{"formula": "Zn2SbI", "sg": "P-4m2", "xc": "r2SCAN+rVV10", "magnetic moment per atom [μB/atom]": 0.00}